Calculated properties

Rh₂GeBi (P2₁/c) was studied in r²SCAN, where its V/N equals 18 Å³/atom.
ZrTiGe₂ (R3̄m) was studied in PET-MAD-S 1.6 (machine-learned potential), where its V/N equals 19 Å³/atom.
Within r²SCAN, D022 HfAl₃ is found to have a bulk modulus K of 114 GPa.
Within GGA-PBE, Ca₅Cu₂Cd (I4/mcm) is found to have a D_calc of 3.15 g/cm^3, a decomposition energy (negative if stable) of -16 meV/atom, a cohesive energy of 2.36 eV atom⁻¹ and a DOS(EF) of 0.67 per eV per atom.